Computed values

| Compound | Space group | System | Method | Remark | Result |
|---|---|---|---|---|---|
| amorphous Ti18.7Ge11.5Ta2.6O67.1 | - | - | r2SCAN+rVV10 | a learned potential made the glass | density (d) 4.298 g/cm3; elastic modulus (E) 90.772 GPa; average cation CN 4.985; mean bond distance 1.873 Å; formation energy per atom -2.704 eV per atom |
| V2O5 | Pnma | electrons | HSE06 + SOC | - | highest power factor normalised by the relaxation time at room temperature 10 ×10¹⁰ W/(m K² s); highest power factor normalised by the relaxation time at 600 K 17 ×10¹⁰ W/(m K² s); highest power factor normalised by the relaxation time at 900 K 19 ×10¹⁰ W/(m K² s) |
| interface between Zr3Ga2 and indium arsenide (001) | - | - | r2SCAN with HSE06 band edges | this method failed its lab check | electron Schottky barrier -0.42 eV; hole Schottky barrier 0.67 eV |
| Y4GeAs2S | P2/m | - | r²SCAN | - | ΔHf -1.76 eV per atom |
| NiAs-type magnesium telluride | - | zinc at the magnesium position (Zn_{Mg}), under the most favorable growth conditions for the defect | r2SCAN+rVV10 with HSE06 band edges | - | E_f(q = 0, EF = E_VBM) 0.81 eV; E_f(q = -1, EF = E_VBM) 2.75 eV |
| Ti3Nb3Sn2 | R32 | - | r²SCAN | - | Sn 5p electron count per atom (filled states) 3.1; centre of gravity of the occupied Sn 5p states with respect to the Fermi energy -3.13 eV |
| Ti5Sn2P2 | Cmce, No. 64 | - | r²SCAN | - | Fermi-level DOS projected onto Ti 3d orbitals (per eV per Ti atom) 0.54; Fermi-level DOS projected onto Sn 5s orbitals (per eV per Sn atom) 0.015; Fermi-level DOS projected onto Sn 5p orbitals (per eV per Sn atom) 0.14; Fermi-level DOS projected onto P 3p orbitals (per eV per P atom) 0.034 |
| magnesium tin nitride (MgSnN2) | Cm, No. 8 | - | PBEsol+D3 | doubtful: it includes the strain energy of another functional's geometry | ΔHf -0.47 eV per atom |
| Cd4Zn2SeS3Te2 | C2 | - | revPBE0 | - | computed minimum direct energy gap 2.154 eV |
| Sr7Ga16CrTe16Se16 | P2, No. 3 | (100) surface plane | r²SCAN | - | surface energy 0.34 J m-2 |
| KNi(CO3)2 | R-3, No. 148 | - | r2SCAN+U | - | hyperbolic bandwidth 0.00 eV; average interband ε₂ between 800 and 2500 nm 1.8 |
| YHfN2 | R-3m, No. 166 | - | r²SCAN | - | electronic density of states at the Fermi level N(EF) 0.21 per eV per atom |